- MoNaO4Rb [P3]: DFT-r2SCAN total spin moment 0.00 μB/formula unit
- Hf2PdTe2 [I4/mmm]: r2SCAN+rVV10 (remark: the magnetic order is undecided) total spin moment 0.00 μB/formula unit
- Hg2N11Zr12 [P-3m1]: DFT-r2SCAN total spin moment 0.00 μB/formula unit
- lithium zirconate [C2/m]: DFT-r2SCAN total spin moment 0.00 μB/formula unit
- BaO8P2Th [C2/c]: r2SCAN0 total spin moment 0.00 μB/formula unit
- Cs2Sc15In14Te31 [R3]: r2SCAN+rVV10 total spin moment 0.00 μB/formula unit
- O6P2Pd [I4122]: DFT-PBE total spin moment 0.00 μB/formula unit
- Cu2Si2U [I4/mmm]: DFT-r2SCAN total spin moment 0.00 μB/formula unit
- MgO4V3 [P4/mmm]: r2SCAN+U total spin moment 0.00 μB/formula unit
- AgS2Ta [P63/mmc]: DFT-r2SCAN total spin moment 0.00 μB/formula unit
- HfVS4 [C2/m]: HSE06+D3(BJ) total spin moment 1.00 μB/formula unit
- rhombohedral cesium lead fluoride: DFT-HSE06 total spin moment 0.00 μB/formula unit
- Co4Fe5Pd [P4/mmm]: DFT-r2SCAN (remark: another spin order may be lower) total spin moment 22.70 μB/formula unit
- Cl6HfMn [R-3]: DFT (LDA) (remark: other calculations of this phase find no net moment) total spin moment 5.00 μB/formula unit
- Au14C16PSZr32 [P21/m]: DFT-r2SCAN total spin moment 0.00 μB/formula unit
- Br6MgMo [R-3]: DFT-PBEsol (remark: another spin order may be lower) total spin moment 2.0 μB/formula unit
- Hf4SbTe [P4/nmm]: DFT-r2SCAN total spin moment 0.00 μB/formula unit
- PtSe3TeV [Cm]: HSE06+D3(BJ) (remark: another spin order may be lower) total spin moment 1.00 μB/formula unit
- CaCrF6 [Fm-3m]: DFT-PBEsol total spin moment 2.0 μB/formula unit
- CrN6Ti5 [C2/m]: DFT-r2SCAN (remark: not the ground state) total spin moment 2.70 μB/formula unit
- Cd4TeSe3 [P-43m]: B3LYP total spin moment 0.00 μB/formula unit
- Au2HoSi2 [I4/mmm]: DFT-HSE06 (remark: other calculations of this phase find no net moment) total spin moment 4.00 μB/formula unit
- ZnFeO2 [Fdd2]: r2SCAN+U total spin moment 0.00 μB/formula unit
- Al2CdHf8N5Pb [P3m1]: DFT-PBEsol total spin moment 0.00 μB/formula unit
- Mg2N2Zn [R-3m]: DFT-r2SCAN total spin moment 0.00 μB/formula unit
- CoSi2TaZr [F222]: MGGAC (remark: another spin order may be lower) total spin moment 2.06 μB/formula unit
- HfNi7 [Fm-3m]: DFT-r2SCAN total spin moment 3.16 μB/formula unit
- K4ZnBi2 [C2221]: DFT-r2SCAN total spin moment 0.00 μB/formula unit
- K3DyF6 [P63/mmc]: DFT-r2SCAN (remark: 4f moments left out) total spin moment 0.00 μB/formula unit
- LuMg2RbSe4 [R-3m]: r2SCAN+rVV10 total spin moment 0.00 μB/formula unit
- AsMgRb [P213]: DFT-r2SCAN total spin moment 0.00 μB/formula unit
- MoReSSe3 [P3m1]: LDA (VWN) total spin moment 0.00 μB/formula unit